Simulation summary

DFT-r2SCAN predicts that monoclinic Ga1 Pd2 Sr2 (C2/c) has a unscreened plasma energy of free electrons of 2.57 eV, a least unscreened plasma energy over polarisations of 1.86 eV, a lowest plasmon of 7.17 eV, a plasmonic quality −ε1/ε2 at 633 nm of 0.51, a sunlight absorbed by an opaque piece of 40 % and a daylight through a 10 nm film of 38 %.
r2SCAN+rVV10 predicts that tetragonal C1 La5 Te4 (I4) has a unscreened plasma energy of free electrons of 3.17 eV, a least unscreened plasma energy over polarisations of 2.96 eV, a lowest plasmon of 10.80 eV, a sunlight absorbed by an opaque piece of 66 %, a daylight through a 10 nm film of 62 % and a width of hyperbolic range of 0.00 eV.
DFT-r2SCAN predicts that trigonal C1 Hf4 N1 Zn2 (P3̄m1) has a unscreened plasma energy of free electrons of 4.21 eV, a least unscreened plasma energy over polarisations of 1.89 eV, a lowest plasmon of 15.65 eV, a sunlight absorbed by an opaque piece of 46 %, a daylight through a 10 nm film of 33 % and a width of hyperbolic range of 0.00 eV.
DFT-r2SCAN predicts that orthorhombic Cu3 Ni1 (Pnma) has a unscreened plasma energy of free electrons of 5.38 eV, a least unscreened plasma energy over polarisations of 5.23 eV, a plasmonic quality −ε1/ε2 at 633 nm of 0.63, a sunlight absorbed by an opaque piece of 31 %, a daylight through a 10 nm film of 24 % and a width of hyperbolic range of 0.00 eV.
DFT-r2SCAN predicts that cubic Ba1 Ca1 In1 Zn1 (F4̄3m) has a unscreened plasma energy of free electrons of 4.28 eV, a lowest plasmon of 3.59 eV, a width of clear window above plasmon of 0.00 eV, a plasmonic quality −ε1/ε2 at 633 nm of 0.36, a sunlight absorbed by an opaque piece of 38 % and a daylight through a 10 nm film of 30 %.
DFT-r2SCAN predicts that cubic Ca1 Ni4 Sc1 (F4̄3m) has a unscreened plasma energy of free electrons of 3.69 eV, a lowest plasmon of 9.56 eV, a plasmonic quality −ε1/ε2 at 633 nm of 0.23, a sunlight absorbed by an opaque piece of 36 %, a daylight through a 10 nm film of 24 % and a mean interband ε2 from 800 to 2500 nm of 49.
DFT-r2SCAN predicts that Au8Zn5Ga (I-4) has a unscreened plasma energy of free electrons of 6.10 eV, a least unscreened plasma energy over polarisations of 6.01 eV, a plasmonic quality −ε1/ε2 at 633 nm of 2.4, a sunlight absorbed by an opaque piece of 15 %, a daylight through a 10 nm film of 28 % and a width of hyperbolic range of 0.00 eV.
DFT-r2SCAN gives rhombohedral Al1 Ir2 Sc4 (R3̄m) a unscreened plasma energy of free electrons of 3.07 eV, a lowest plasmon of 13.54 eV, a sunlight absorbed by an opaque piece of 51 %, a daylight through a 10 nm film of 32 %, a width of hyperbolic range of 0.00 eV and a mean interband ε2 from 800 to 2500 nm of 27.
DFT-r2SCAN predicts that tetragonal N1 Te1 U1 (P4/nmm) has a unscreened plasma energy of free electrons of 1.51 eV, a lowest plasmon of 7.62 eV, a sunlight absorbed by an opaque piece of 57 %, a daylight through a 10 nm film of 29 % and a mean interband ε2 from 800 to 2500 nm of 13.
DFT-r2SCAN predicts that cubic Cu4 Pt1 Sc1 (F4̄3m) has a unscreened plasma energy of free electrons of 4.53 eV, a lowest plasmon of 12.36 eV, a sunlight absorbed by an opaque piece of 40 %, a daylight through a 10 nm film of 24 % and a mean interband ε2 from 800 to 2500 nm of 38.
DFT-r2SCAN predicts that hexagonal B3 Sn1 Ta4 (P6₃/mmc) has a unscreened plasma energy of free electrons of 3.85 eV, a least unscreened plasma energy over polarisations of 3.10 eV, a lowest plasmon of 20.66 eV, a sunlight absorbed by an opaque piece of 46 %, a daylight through a 10 nm film of 22 % and a width of hyperbolic range of 0.00 eV.
DFT-r2SCAN gives tetragonal Ge3 La1 Os1 (I4mm) a unscreened plasma energy of free electrons of 3.74 eV, a least unscreened plasma energy over polarisations of 3.23 eV, a lowest plasmon of 15.87 eV, a sunlight absorbed by an opaque piece of 47 %, a daylight through a 10 nm film of 20 % and a width of hyperbolic range of 0.00 eV.
r2SCAN+rVV10 gives hexagonal Ac2 I1 Rh2 (P6̄m2) a unscreened plasma energy of free electrons of 2.03 eV, a least unscreened plasma energy over polarisations of 0.54 eV, a lowest plasmon of 11.45 eV, an interband onset of 0.58 eV, a sunlight absorbed by an opaque piece of 52 % and a daylight through a 10 nm film of 33 %.
DFT-r2SCAN predicts that monoclinic Al2 Ga3 Y1 (C2/c) has a unscreened plasma energy of free electrons of 4.72 eV, a least unscreened plasma energy over polarisations of 4.17 eV, a lowest plasmon of 14.20 eV, a plasmonic quality −ε1/ε2 at 633 nm of 0.30, a sunlight absorbed by an opaque piece of 31 % and a daylight through a 10 nm film of 12 %.
r2SCAN+rVV10 gives CoCrS2 (P-4m2) a unscreened plasma energy of free electrons of 1.87 eV, a least unscreened plasma energy over polarisations of 0.04 eV, a lowest plasmon of 20.96 eV, a sunlight absorbed by an opaque piece of 65 %, a daylight through a 10 nm film of 42 % and a width of hyperbolic range of 0.02 eV.
DFT-r2SCAN gives monoclinic Ga4 Ru2 Sc3 (C2/m) a unscreened plasma energy of free electrons of 2.66 eV, a least unscreened plasma energy over polarisations of 2.01 eV, a lowest plasmon of 16.50 eV, a sunlight absorbed by an opaque piece of 46 %, a daylight through a 10 nm film of 22 % and a width of hyperbolic range of 0.00 eV.